Calculated properties

r2SCAN meta-GGA gives Bi₂Ca₂RbCs (P4mm, #99) (remark: without LO-TO splitting) a top optical phonon of 186 cm-1.